Q: What does DFT (r2SCAN) give for BaFe(CO3)2 in R-3m (remark: the magnetic order is undecided)?
A: The magnetization M is 0.00 Bohr magnetons per atom.